Simulation summary

Compound & Space group & Method & Remark & Result \\
\hline
α-cristobalite SiO$_2$ & - & MACE-MPA-0+D3(BJ) (machine-learned potential) & - & conventional cell volume (Z = 4) 168.1 Å³; volume per atom 14.01 Å³ \\
Ga$_3$P$_2$Sb & I$\bar{4}$m2, tetragonal & r²SCAN+D3(BJ) & - & conventional cell volume (Z = 2) 272.8 Å³; volume per atom 22.73 Å³ \\
MgLiP & P-62m & DFT (PBE) & - & conventional cell volume 143.1 Å³; number of atoms in the cell 9 \\
ZrMoSi2 & Pmm2 & SevenNet-l3i5 (machine-learned potential) & doubtful: it relaxed to a cell whose proportions differ from the given one's by over 8% & conventional cell volume (Z = 1) 67.28 Å³ \\
Ti2Hg & I4/mmm & OFR2 & - & conventional cell volume (Z = 2) 106.5 Å³ \\
MgCu$_{14}$Ga & Amm2, orthorhombic & DFT (r2SCAN) & - & conventional cell volume 383.7 Å³; number of formula units Z 2; volume per atom 11.99 Å³ \\
SrMgSbF & P4/nmm, tetragonal & DFT (r2SCAN) & - & conventional cell volume (8 atoms) 188.1 Å³ \\
ordered CdSe$_{0.2}$Te$_{0.8}$ & Imm2, orthorhombic & PBEsol+D3(BJ) & - & conventional cell volume 645.9 Å³; number of atoms in the cell 20 \\
HfRuN$_2$ & P4/mmm, tetragonal & PET-OMat-S (machine-learned potential) & - & conventional cell volume 43.29 Å³; number of atoms in the cell 4 \\
Ti$_2$Ni$_3$Si$_4$ & Cmce, orthorhombic & DFT (r2SCAN) & - & conventional cell volume 446.8 Å³; number of atoms in the cell 36; volume per atom 12.41 Å³ \\
CaLaScO$_4$ & I4mm, tetragonal & DFT (PBEsol) & - & conventional cell volume (Z = 2) 201.5 Å³ \\
MgZn$_2$SeTe$_2$ & Imm2, orthorhombic & PET-OMAD-S+D3(BJ) (machine-learned potential) & - & conventional cell volume (Z = 2) 318.5 Å³ \\
NiZnSn2 & P-3m1 & DFT (PBE) & - & conventional cell volume (Z = 1) 78.99 Å³; volume per atom 19.75 Å³ \\
Mo3C2 & P4/mbm & DFT (r2SCAN) & - & conventional cell volume (Z = 2) 110.2 Å³ \\
MgPb$_2$ & Pnma, orthorhombic & EAM (force field) & - & conventional cell volume 326.2 Å³; number of formula units Z 4 \\
C8H6BrN3O2 & P-1 & r²SCAN+rVV10 & doubtful: the cell isn't fully relaxed & conventional cell volume 420.9 Å³; number of atoms in the cell 40 \\
half-Heusler DyPtBi & - & DFT (r2SCAN) & - & conventional cell volume (Z = 4) 303.4 Å³; volume per atom 25.28 Å³ \\
Bi2S3 & P21/m & DFT (r2SCAN) & - & conventional cell volume 293.6 Å³; number of formula units Z 2 \\
Na$_2$Pb$_2$O$_3$ & C2/m, monoclinic & r²SCAN+rVV10 & - & conventional cell volume (14 atoms) 244.7 Å³; volume per atom 17.48 Å³ \\
CuAl2-type In$_2$Cu & - & HISS & - & conventional cell volume (12 atoms) 236.1 Å³ \\
beta-Li$_3$VO$_4$ & - & DFT (r2SCAN) & - & conventional cell volume (16 atoms) 167.5 Å³ \\
ScCuSeS & Cm, monoclinic & hybrid DFT (HSE06) & - & conventional cell volume 472.9 Å³; number of atoms in the cell 24 \\
Cd2AsCl & P3m1 & DFT (PBE) & - & conventional cell volume (4 atoms) 126.2 Å³; volume per atom 31.55 Å³ \\
β-GeS$_2$ & - & DFT (PBEsol) & - & conventional cell volume 1289 Å³; number of formula units Z 16; volume per atom 26.86 Å³ \\